DFT results

r2SCAN predicts that SmCeLi2Se4 (space group P2/m, no. 10) (remark: 4f levels left out) has a ρ of 5.18 g/cm3 and a net moment μ_net not counting the samarium 4f electrons of 0.00 μB per formula unit.
r2SCAN+U gives WLi3F7 (space group R3m, no. 160) a magnitude of the W spin magnetic moment with spin-orbit coupling of 0.94 μ_B and a net spin magnetic moment including spin–orbit interaction of 1.97 μB per formula unit.
r2SCAN+U predicts that AgNpO5Se (space group P-1, no. 2) has a calculated direct band gap of 2.52 eV and a calculated E_g^SOC of 2.35 eV.
r2SCAN+U gives Pu3Cl3F5 (space group P-62m, no. 189) a plasma energy ħω_p of 0.71 eV, a v_F,rms of 0.69 ×10⁵ m/s, a product of resistivity and mean free path of 73.2 ×10⁻¹⁶ Ω m², a lowest Drude plasma frequency of 0.15 eV, a Drude plasma energy (maximum over directions) of 1.21 eV and an electrical resistivity times electron mean free path (ρ·λ) for transport along the best axis of 25.7 ×10⁻¹⁶ Ω m².